## SrAgGa2Ge [Imm2]
DFT (r2SCAN) results
shear modulus: 31.7 GPa
Young's modulus: 81.2 GPa
Poisson ratio: 0.28
density: 6.38 g/cm³
hydrostatic bulk modulus: 61.2 GPa

## CaSiSeO$_6$ [#149], keeping the CaGeSeO$_6$ lattice
DFT-PBEsol results
lowest optical phonon at the zone centre (negative if imaginary): 171.0 cm⁻¹
mean electronic relative permittivity: 3.715
long-wavelength refractive index (mean over directions): 1.927
birefringence (extraordinary less ordinary index): -0.241

## RbNiIO$_6$ [#149]
DFT (r2SCAN) results
electrons per atom (filled shells, Rb 4p): 6.0
band centre from the valence band top (filled shells, Rb 4p): -8.06 eV
electrons per atom (filled shells, Ni 3d): 8.0
band centre from the valence band top (filled shells, Ni 3d): -2.63 eV
electrons per atom (filled shells, I 5p): 1.4
band centre from the valence band top (filled shells, I 5p): -6.05 eV

## TiVCr [#107]
DFT (r2SCAN) results
interband ε2 (3 eV): 24
interband ε2 (5 eV): 8.7

## Ga$_2$TeSe$_2$ [#109]
r2SCAN+rVV10 results
shear modulus: 19.9 GPa
Young's modulus: 48.3 GPa
Poisson ratio: 0.21
density: 4.99 g/cm³
hydrostatic bulk modulus: 27.8 GPa
universal anisotropy index: 0.26

## ZrNiPt [#63]
DFT (r2SCAN) results
interband ε2 (3 eV): 18
interband ε2 (5 eV): 9.7

## Gd$_3$Au$_3$Bi$_4$ [#220]
r2SCAN+rVV10 results
distance to the next valence band of its spin: 0.01 eV

## nickel(100) [Fm$\bar{3}$m]/PdGa(100) [P2$_1$3] interface
r2SCAN+rVV10 results
work of separation: 3.80 J/m²
shortest distance across: 2.35 Å
contact potential: 0.51 eV

## CsRb$_3$Ag$_2$Sb$_2$ [#6]
r2SCAN+rVV10 results
mean Bader charge (Cs): 0.68 e
mean Bader charge (Rb): 0.73 e
mean Bader charge (Ag): -0.34 e
mean Bader charge (Sb): -1.09 e

## SrCaMnS3 [Cmcm]
DFT (r2SCAN) results
energy above hull: 68 meV/atom
cohesive energy: 4.61 eV/atom
density: 3.24 g/cm³

## Ni$_5$(SeO$_3$)$_4$Br$_2$ [#2]
r2SCAN+U results
density: 4.72 g/cm³
energy above competing phases: 0 meV/atom

## NiNb$_2$O$_6$ (nickel niobate) [#150], T = 300 K
r2SCAN+U results
median free path (heat carriers): 33 nm
median speed (heat carriers): 3.4 km/s
median lifetime (heat carriers): 8.7 ps